Simulation summary

At the r2SCAN level, Ti5PdZn6 in No. 71 shows a unit cell volume (24 atoms) of 362.6 Å³. At the MS2 level, Mg2LaAg in F-43m shows a unit cell volume (16 atoms) of 385.3 Å³ and a volume per atom of 24.08 Å³. At the PET-MAD-S 1.6 (machine-learned potential) level, Zr2Si6C5Ge3 in No. 156 shows a unit cell volume of 233.9 Å³ and a number of atoms in the cell of 16. According to r2SCAN, SmCrCoSi2 in No. 129 has a unit cell volume of 160.9 Å³, a number of formula units Z of 2 and a volume per atom of 16.09 Å³. According to r²SCAN+D4, POBr3 (phosphorus oxybromide) in No. 62 has a unit cell volume of 561.6 Å³, a number of formula units Z of 4 and a volume per atom of 28.08 Å³. At the PET-OMat-S (machine-learned potential) level, InZn2 in I4/mmm shows a unit cell volume (Z = 2) of 116.4 Å³. According to r²SCAN+rVV10, EuS2O3 in No. 12 has a unit cell volume of 398.2 Å³ and a number of atoms in the cell of 24. According to PBEsol, Hf5MoRu4 in No. 123 has a unit cell volume of 167.6 Å³ and a number of formula units Z of 1. According to SevenNet-l3i5 (machine-learned potential), Mn4N3 in No. 139 has a unit cell volume (Z = 2) of 133.7 Å³. According to PET-OMAD-S (machine-learned potential), MgCdSi2As4 in No. 82 has a unit cell volume of 376.7 Å³, a number of formula units Z of 2 and a volume per atom of 23.54 Å³. At the PBE level, rock-salt ZnO in Fm-3m shows a unit cell volume of 81.32 Å³ and a number of formula units Z of 4. At the r²SCAN+U+rVV10 level, Cs6Fe2O5 in No. 8 shows a unit cell volume of 652.3 Å³, a number of formula units Z of 2 and a volume per atom of 25.09 Å³. According to HSE06, Ti8PbGe3 in No. 44 has a unit cell volume of 390.1 Å³, a number of formula units Z of 2 and a volume per atom of 16.26 Å³. At the r2SCAN level, Lu2YS4 in No. 65 shows a unit cell volume (Z = 2) of 314.7 Å³. At the r2SCAN level, SrCrPu2N4 in No. 63 shows a unit cell volume of 489.0 Å³, a number of atoms in the cell of 32 and a volume per atom of 15.28 Å³. At the PBEsol level, LiFeBr2I2 in C2 shows a unit cell volume (12 atoms) of 403.0 Å³. According to PET-OMat-S (machine-learned potential), SrBaZr2O6 in No. 38 has a unit cell volume of 297.4 Å³ and a number of formula units Z of 2. According to PBEsol, BaIn2 in Imma has a unit cell volume (12 atoms) of 374.0 Å³. According to HSEsol, K3SbSe4 (potassium tetraselenoantimonate) in No. 161 has a unit cell volume (hexagonal axes, Z = 6) of 1520 Å³ and a volume per atom of 31.67 Å³. At the r2SCAN level, Sr2LuReO6 in No. 14 shows a unit cell volume (Z = 2) of 270.2 Å³. At the PET-MAD-S 1.6 (machine-learned potential) level, Zr6VTe2 in P-62m shows a unit cell volume (Z = 1) of 195.6 Å³. At the r2SCAN level, V6Cr2Mo3In in No. 71 shows a unit cell volume (24 atoms) of 336.3 Å³. At the r²SCAN+U level, LiMgZnVO4 in P41 shows a unit cell volume of 296.0 Å³ and a number of atoms in the cell of 32. According to WC, KLiZnO2 in P3m1 has a unit cell volume of 63.01 Å³, a number of atoms in the cell of 5 and a volume per atom of 12.60 Å³.